DFT results

Ti2Mn2Rh2GeSi (space group P-4m2) by r2SCAN => shear modulus of elasticity 125 GPa, Young's modulus E 317 GPa, Poisson's ratio σ 0.27, crystallographic density D_x 8.29 g cm⁻³, B 231 GPa, Ranganathan–Ostoja-Starzewski anisotropy index 0.00
magnesium sulfide (space group F-43m) by r2SCAN with the gap of HSE06, with independent particles => film extinction coefficient at 365 nm 0.00, film RI at 365 nm 2.14
Ca3ZnGe5O14 (space group P321) by r2SCAN => ω_LO,max 870 1/cm
Pb4HgS5 (space group R-3m) by r2SCAN => reciprocal of the direction-averaged inverse hole effective mass 0.355 m0
arsenopyrite-type rhodium diphosphide (space group P21/c), n-type carriers by r2SCAN+SOC (remark: The undoped crystal's own electrons and holes change the coefficient by 10 μV/K or more up to 10¹⁹ per cm³ at 600 K and up to 10²⁰ at 900 K, and the second set's often at heavier doping and lower temperature too. Those values, of which some even have their sign reversed, hang on the gap, and on giving electrons and holes the same relaxation time. r2SCAN usually makes a gap too narrow. HSE06 gives these bands a gap of 0.81 eV) => peak τ-scaled power factor σS²/τ at 300 K 9.8 ×10¹⁰ W/(m K² s), peak τ-scaled power factor σS²/τ at 600 K 34 ×10¹⁰ W/(m K² s), peak τ-scaled power factor σS²/τ at 900 K 58 ×10¹⁰ W/(m K² s)
monosodium phosphoramidate (space group P63), C substituting for O (CO), in equilibrium with the phases into which the crystal would decompose by r2SCAN with HSE06 band edges => ΔE_f(q = +1) with the Fermi energy at the VBM 0.76 eV, ΔE_f(q = 0) with the Fermi energy at the VBM 3.12 eV, ΔE_f(q = -1) with the Fermi energy at the VBM 8.37 eV, ΔE_f(q = -2) with the Fermi energy at the VBM 13.98 eV
Bi2NiGaO6 (0001) surface (space group R3), Bi-terminated, with 3 O beneath, from the bulk band edges by HSE06 => surface ionization energy 4.21 eV
Ta3MnRh4 (space group I4/mmm) by r2SCAN => lowest zone-centre optic mode frequency (negative when imaginary) 72.17 1/cm
Zn2Ge2P3As (space group C2) by r2SCAN => static dielectric constant ε_0 12.8
spinel zirconium(IV) nitride, hole carriers by r2SCAN+SOC (remark: The undoped crystal's own electrons and holes change the coefficient by 10 μV/K or more up to 10¹⁸ per cm³ at 900 K, and the second set's often at heavier doping and lower temperature too. Those values hang on the gap, and on giving electrons and holes the same relaxation time. r2SCAN usually makes a gap too narrow. HSE06 gives these bands a gap of 1.59 eV) => Seebeck coefficient (1e+18 cm⁻³ doping, 600 K) 720 μV K⁻¹, Seebeck coefficient (1e+19 cm⁻³ doping, 600 K) 522 μV K⁻¹, Seebeck coefficient (1e+20 cm⁻³ doping, 600 K) 326 μV K⁻¹, Seebeck coefficient (1e+21 cm⁻³ doping, 600 K) 152 μV K⁻¹
FrRbSO4 (space group P3m1) by r2SCAN => formation energy relative to the convex hull 23 meV/atom, crystallographic density D_x 4.77 g cm⁻³, SOC-corrected formation energy -1.990 eV atom⁻¹
IrCuIn4 (space group P4/mmm) by r2SCAN => shortest Cu–In bond length 2.74 Å, shortest Ir–In bond length 2.74 Å
La4Ge3Si (space group Pmm2) by r2SCAN => bulk elastic modulus 68 GPa
orthorhombic TiGe2(010)/monoclinic Nb2O5(100), lattice match 2 by r2SCAN+rVV10 (remark: this method failed a lab check: work of separation) => work per unit area to separate the interface into two free surfaces 1.15 J/m²
trigonal BaMg2Sb2(0001)/orthorhombic InI(111) interface, lattice match 2 by r2SCAN+rVV10 with HSE06 band edges => ΔE_v (BaMg2Sb2 relative to InI) 0.539 eV, ΔE_c (BaMg2Sb2 relative to InI) 0.289 eV
ZnGaAlO4 (space group Imma), Zn vacancy defect (VZn) by r2SCAN with HSE06 band edges => full width at half maximum of the emission band at 300 K for electron capture at charge -1 0.73 eV